| Compound | Symmetry | Theory | Remark | Result |
|---|---|---|---|---|
| Bi2 Cl1 Lu1 O4 | P4/mmm | DFT-PBE | - | conventional cell volume (8 atoms) 135.9 Å³; volume per atom 16.99 Å³ |
| Al2 As1 In1 Sb2 | P3m1 | DFT (LDA) | - | cell volume V 169.3 Å³; number of formula units Z 1 |
| V4Mo2O13 | C2/m | r2SCAN+U | - | unit cell volume 465.1 Å³; number of formula units Z 2 |
| Al1 O3 V1 | P21/m | PET-OMat-S+D3(BJ) (machine-learned potential) | not the ground state | unit cell volume (Z = 2) 110.1 Å³ |
| Al5 Co1 Cu1 Ir1 Ti2 | Pm | DFT-PBEsol | - | unit-cell volume 138.3 Å³; number of formula units Z 1 |
| cubic PbZrO3 | Pm-3m | DFT-PBE | - | conventional cell volume (5 atoms) 73.32 Å³ |
| Li2Mn3B2O7 | Cc | DFT-r2SCAN | - | volume of the unit cell 529.8 Å³; number of atoms in the cell 56 |
| Al1 N3 Sc2 | P2/m | PET-OMAD-S (machine-learned potential) | - | volume of the conventional unit cell (12 atoms) 123.6 Å³ |
| Ta15C13 | Immm | DFT-r2SCAN | - | volume of the unit cell (56 atoms) 656.9 Å³ |
| Cs3 Nd1 Pm2 Te6 | C2/m | r2SCAN+rVV10 | - | unit-cell volume 978.0 Å³; number of atoms in the cell 24 |
| In5 N4 P1 | R3m | SevenNet-l3i5 (machine-learned potential) | - | unit-cell volume (hexagonal axes, Z = 3) 533.6 Å³; volume per atom 17.79 Å³ |
| Ca2Ag3In | Cm | DFT-HSE06 | - | unit cell volume 296.8 Å³; number of atoms in the cell 12 |
| C14H28CoN2O12 | P-1 | r2SCAN+U+rVV10 | - | volume of the unit cell (57 atoms) 477.1 Å³ |
| SnGe | F-43m | DFT-PBE | - | volume of the conventional unit cell 239.3 Å³; number of formula units Z 4; volume per atom 29.91 Å³ |
| Nd1 Si4 Sr1 | I-4m2 | DFT-r2SCAN | - | volume of the unit cell (Z = 2) 261.2 Å³ |
| Ga1 In2 O6 Y1 | R3 | MACE-MPA-0 (machine-learned potential) | - | unit cell volume (hexagonal axes) 384.8 Å³; number of atoms in the cell 30 |
| Cu1 Fe1 Pt1 | Imm2 | EAM (force field) | - | unit cell volume 72.69 Å³; number of atoms in the cell 6; volume per atom 12.12 Å³ |
| Ba8AuIn2 | C2/m | DFT-PBEsol | - | conventional cell volume (22 atoms) 915.5 Å³ |
| ScZr2Al | I-4m2 | DFT (LDA) | - | unit cell volume 157.4 Å³; number of formula units Z 2 |
| calcium plumbate | Pbam | DFT-PBE | - | cell volume V 200.3 Å³; number of formula units Z 2 |
| Au5 In1 Pd1 Sb1 | Amm2 | MS1 | - | conventional cell volume 285.8 Å³; number of atoms in the cell 16 |
| alpha-lithium oxide | - | DFT-r2SCAN | - | unit cell volume 95.14 Å³; number of formula units Z 4 |
| Ag2 Cl5 Cs2 | P4/mmm | r2SCAN+rVV10 | - | volume of the conventional unit cell (9 atoms) 265.9 Å³ |
| Au1 In1 O6 Zr2 | Pmm2 | SevenNet-0 (machine-learned potential) | - | conventional cell volume (10 atoms) 142.3 Å³ |
| Nb11 Os1 | Immm | r2SCAN+rVV10 | - | cell volume (Z = 2) 418.0 Å³ |
| Al1 As2 Ga2 In1 N2 | Pm | DFT-HSE06 | - | unit cell volume 138.1 Å³; number of formula units Z 1 |
| Ca1 Hf1 O6 Y2 | R3 | DFT-HSE06 | - | unit cell volume (hexagonal axes) 414.9 Å³; number of atoms in the cell 30; volume per atom 13.83 Å³ |
| Hg1 Na2 Te2 | Ibam | r2SCAN+rVV10 | - | cell volume 609.6 Å³; number of atoms in the cell 20 |
| Al8 Co4 Ir1 Ni2 Pt1 | Fmm2 | DFT-PBEsol | - | volume of the unit cell 775.7 Å³; number of atoms in the cell 64 |
| As1 Mn3 Sn1 | P-4m2 | HISS | - | cell volume (Z = 1) 116.2 Å³ |
| D0a Cu3Al | - | DFT-r2SCAN | - | unit cell volume 96.32 Å³; number of atoms in the cell 8; volume per atom 12.04 Å³ |
| A15 Nb3Ga | Pm-3n | DFT-PBE | - | unit cell volume (Z = 2) 138.8 Å³ |